Simulation summary

ordered Hf0.5Zr0.5O2 (space group P2_1, #4), interstitial Zr, at the chemical potential limit most favorable to the defect
functional: r²SCAN with HSE06 band edges
remark: further charges may be stable
charge-state +3 formation energy (EF at the VB maximum): -5.88 eV
charge-state +2 formation energy (EF at the VB maximum): -2.33 eV
charge-state +1 formation energy (EF at the VB maximum): 1.40 eV
charge-state 0 formation energy (EF at the VB maximum): 5.40 eV

orthorhombic lanthanum indate, interstitial La, at the chemical potential limit most favorable to the defect
functional: r²SCAN with HSE06 band edges
remark: further charges may be stable
charge-state +2 formation energy (EF at the VB maximum): 1.28 eV
charge-state +1 formation energy (EF at the VB maximum): 4.30 eV

strontium lanthanum gallate (space group I4mm, #107), substitutional N impurity at the O site, 4b site (0, 0.5, 0.15), under growth conditions most favorable to the defect
functional: r²SCAN with HSE06 band edges
remark: further charges may be stable
charge-state +3 formation energy (EF at the VB maximum): -1.70 eV
charge-state +1 formation energy (EF at the VB maximum): 1.10 eV
charge-state 0 formation energy (EF at the VB maximum): 2.64 eV
charge-state -1 formation energy (EF at the VB maximum): 4.68 eV

scandium molybdate (space group Pbcn, #60), substitutional C impurity at the O site, Wyckoff position 8d at (0.17, 0.36, 0.2), chemical potential limit that minimizes the defect formation energy
functional: r²SCAN with HSE06 band edges
remark: further charges may be stable
charge-state +2 formation energy (EF at the VB maximum): -1.06 eV
charge-state +1 formation energy (EF at the VB maximum): 2.28 eV
charge-state 0 formation energy (EF at the VB maximum): 5.66 eV
charge-state -1 formation energy (EF at the VB maximum): 9.32 eV
charge-state -2 formation energy (EF at the VB maximum): 13.57 eV